Simulation summary

1. rhombohedral Sb (R-3m), at 2 GPa: r²SCAN orientationally averaged unscreened plasma frequency 2.956 eV, free-carrier plasma energy in the ab plane 3.354 eV, intraband plasma frequency ωp (E ∥ c) 1.927 eV, product of resistivity and electron mean free path, averaged over directions 61.16 10⁻¹⁶ Ω m², ρλ perpendicular to the c-axis 48.70 10⁻¹⁶ Ω m², bulk resistivity × MFP, c direction 125.3 10⁻¹⁶ Ω m²
2. BaSi4 (I4/mmm), on the lattice of BaAl4: PBEsol orientationally averaged unscreened plasma frequency 6.671 eV, free-carrier plasma energy in the ab plane 7.694 eV, intraband plasma frequency ωp (E ∥ c) 3.890 eV, product of resistivity and electron mean free path, averaged over directions 10.96 10⁻¹⁶ Ω m², ρλ perpendicular to the c-axis 8.917 10⁻¹⁶ Ω m², bulk resistivity × MFP, c direction 20.26 10⁻¹⁶ Ω m²
3. CaAl2Si2 (P-3m1), on the lattice of SrAl2Si2: PBEsol (remark: doubtful) orientationally averaged unscreened plasma frequency 1.707 eV, intraband plasma frequency ωp (E ∥ c) 1.001 eV
4. LuAuGe (P63mc), +1.5% (0001) biaxial strain: PBEsol orientationally averaged unscreened plasma frequency 1.801 eV, free-carrier plasma energy in the ab plane 1.996 eV, intraband plasma frequency ωp (E ∥ c) 1.330 eV, product of resistivity and electron mean free path, averaged over directions 75.20 10⁻¹⁶ Ω m², ρλ perpendicular to the c-axis 63.88 10⁻¹⁶ Ω m², bulk resistivity × MFP, c direction 116.5 10⁻¹⁶ Ω m²
5. Zr2TiN3 (P-3m1): PBEsol (remark: doubtful) orientationally averaged unscreened plasma frequency 7.085 eV, free-carrier plasma energy in the ab plane 6.923 eV